Computed values

Within rVV10, LiZnCl3 [Cmc21] is found to have a volume of the unit cell of 435.3 Å³, a number of atoms in the cell of 20 and a volume per atom of 21.76 Å³.